DFT results

* Co5IrPt6 in Immm: r2SCAN resistivity × MFP, worst axis 17.8 ×10⁻¹⁶ Ω m², spin polarization of the current 39 %
* indium monobismuthide in P4/nmm, electrons as charge carriers: HSE06+SOC thermoelectric power at 300 K and a carrier density of 1e+18 cm⁻³ 35 μV/K, thermoelectric power at 300 K and a carrier density of 1e+19 cm⁻³ 35 μV/K, thermoelectric power at 300 K and a carrier density of 1e+20 cm⁻³ 28 μV/K, thermoelectric power at 300 K and a carrier density of 1e+21 cm⁻³ -32 μV/K
* intermetallic Ba2RhPtBi4 in Amm2: r2SCAN+rVV10 theoretical band gap including spin-orbit coupling 0.00 eV
* intermetallic SrLa2In9 in P4/mmm: r2SCAN magnitude of the La quadrupole coupling constant 2.01 MHz, highest ν_NQR(La) 0.430 MHz
* VMn2Ni9 in P4/mmm: r2SCAN (remark: metallic, and in good metals electrons carry most of the heat) ratio of bulk modulus to shear modulus 1.96, longitudinal wave velocity 6.27 km/s, S-wave velocity VS 3.46 km/s, average sound velocity 3.85 km/s, θD 514 K, κph,min 1.5 W/(m K)
* intermetallic FeCoIrZn in F-43m: r2SCAN imaginary part of the interband dielectric function at 3 eV 18, imaginary part of the interband dielectric function at 5 eV 7.9
* intermetallic Pd8AlSn2 in Immm: r2SCAN resistivity × MFP, worst axis 17.4 ×10⁻¹⁶ Ω m²
* Sb2Si3S9 in P63/m, +2% biaxial strain in the (0001) plane: GLLB-SC harmonic mean of the directional hole effective masses 2.355 m_0
* BiCrF6 (bismuth chromium fluoride) in R-3: r2SCAN+U (remark: has imaginary modes; without LO-TO splitting) highest-frequency Γ mode without LO–TO splitting 577 cm^-1
* Al0.077B0.923As in F-43m, disordered solid solution: HSE06 theoretical band gap including spin-orbit coupling 1.70 eV
* ZnIn10Al8SiP20 in P1, (110) surface plane: r2SCAN+rVV10 (remark: may be polar) surface energy 1.24 J/m²
* CuScSe2 in Pmm2, at 0.5 GPa: r2SCAN0 theoretical direct band gap 3.928 eV